When ordered Mg₀.₅Zn₀.₅O (Cmmm) is calculated with r²SCAN, the V/N is 12.3 Å^3/atom.